DFT results

W (P6/mmm) | r²SCAN | lowest optical-branch frequency at the BZ center (negative for an imaginary mode) -228.5 cm-1
TiSi2C3 (P3m1) | MACE-MPA-0 (machine-learned potential) | lowest optical-branch frequency at the BZ center (negative for an imaginary mode) 137.8 cm-1
orthorhombic SrCuO₂, pressure: 5 GPa | HSE06 | lowest optical-branch frequency at the BZ center (negative for an imaginary mode) 79.09 cm-1
CuSiAsTe (R3m) | SevenNet-0 (machine-learned potential) | lowest optical-branch frequency at the BZ center (negative for an imaginary mode) 42.58 cm-1
PdNi5 (Cmmm) | EAM (force field) | lowest optical-branch frequency at the BZ center (negative for an imaginary mode) 147.3 cm-1
KLa₂NbO₆ (C2/m), +3% equibiaxial strain in (010) | PBEsol | lowest optical-branch frequency at the BZ center (negative for an imaginary mode) 83.66 cm-1
β-HfMo₂O₈ (C2/c) | PET-MAD-S 1.6 (machine-learned potential) | lowest optical-branch frequency at the BZ center (negative for an imaginary mode) 67.54 cm-1
ordered CdS₀.₂₅Se₀.₂₅Te₀.₅ (P3m1) | PBEsol | lowest optical-branch frequency at the BZ center (negative for an imaginary mode) 23.21 cm-1
ErAlSi₂ (P-3m1) | PET-OMat-S (machine-learned potential) | lowest optical-branch frequency at the BZ center (negative for an imaginary mode) 73.08 cm-1
β-Ca₃N₂ | PBEsol | lowest optical-branch frequency at the BZ center (negative for an imaginary mode) 147.4 cm-1 | Tr(κ_L)/3 at 300 K 6.908 W/mK | κ_L (⊥ c, 300 K) 6.516 W/mK | c-axis lattice thermal conductivity at 300 K 7.693 W/mK | lattice thermal conductivity (κ_xx + κ_yy + κ_zz)/3 at 300 K with one isotope per element 6.981 W/mK
BaMgAg₂V₂O₈ (P-3), uniaxially strained by +1.5% along [1-100] | HSE12s | lowest optical-branch frequency at the BZ center (negative for an imaginary mode) 42.51 cm-1
MoIr₈ (I4/mmm) | PBEsol | lowest optical-branch frequency at the BZ center (negative for an imaginary mode) 112.7 cm-1
CuCd₂AlS₄ (I-4), in the CuHg₂AlS₄ lattice | r²SCAN | lowest optical-branch frequency at the BZ center (negative for an imaginary mode) 63.63 cm-1
TiTaMnNi (F-43m), in the TiTaMnIr lattice | r²SCAN | lowest optical-branch frequency at the BZ center (negative for an imaginary mode) 170.8 cm-1
Sc₆Te₂Se (C2/m) | PBEsol | lowest optical-branch frequency at the BZ center (negative for an imaginary mode) 80.26 cm-1
ordered TaSi₀.₇₅Ge₀.₂₅S (I-42m) | rVV10 | lowest optical-branch frequency at the BZ center (negative for an imaginary mode) 70.87 cm-1